Calculated properties

ZnCr3(SO4)6 [R3]
functional: r²SCAN+U
ħω_p: 0.21 eV
root-mean-square Fermi velocity: 0.38 ×10⁵ m/s
ρλ: 489 ×10⁻¹⁶ Ω m²
lowest Drude plasma frequency: 0.19 eV
ħω_p (max): 0.24 eV
ρ × λ (best axis): 436 ×10⁻¹⁶ Ω m²

monoclinic Zn2CdMgSe4 [Cm, monoclinic], (010) slab, 8.2 Å film
functional: r²SCAN+D3(BJ)-ATM
VBM depth below vacuum: 6.13 eV

tetragonal InPd6Mn [P4/mmm, tetragonal], neutral vacant manganese site (VMn), 32-atom cell, from the pure elements
functional: DFT (PBEsol)
defect formation enthalpy ΔH_f: 2.44 eV

MgMnGa [P21/m]
functional: r2SCAN meta-GGA
V_zz(Mg): -0.44 ×10²¹ V/m²
asymmetry parameter η of the Mg EFG tensor: 0.35
magnitude of e²qQ/h at the Mg site: 2.09 MHz
highest-frequency Mg NQR line: 0.614 MHz
V_zz(Mn): 2.31 ×10²¹ V/m²
asymmetry parameter η of the Mn EFG tensor: 0.56

hexagonal In3Pt2Ti3 [P-62m, hexagonal]
functional: r2SCAN meta-GGA
11 component of the elastic stiffness tensor in Voigt notation: 218 GPa
12 component of the elastic stiffness tensor in Voigt notation: 100 GPa
13 component of the elastic stiffness tensor in Voigt notation: 97.5 GPa
33 component of the elastic stiffness tensor in Voigt notation: 186 GPa
44 component of the elastic stiffness tensor in Voigt notation: 69.0 GPa

Y3Si2 [P4/mbm]
functional: r2SCAN meta-GGA
Bader partial charge averaged over Y sites: 1.27 e
Bader partial charge averaged over Si sites: -1.91 e

monoclinic PdGeO4 [C2/m, monoclinic], fluorine incorporated on the oxygen sublattice (FO), site 4i at 0.11 0 0.38
functional: r²SCAN+rVV10 with HSE06 band edges
remark: further charges may be stable
PL FWHM (300 K, hole capture, initial charge 0): 0.54 eV

rhombohedral W3TiK2O12 [R-3m, rhombohedral]
functional: r2SCAN meta-GGA
⟨V_Bader⟩(K): 23.8 Å3
⟨V_Bader⟩(Ti): 6.7 Å3
⟨V_Bader⟩(W): 8.6 Å3
⟨V_Bader⟩(O): 15.2 Å3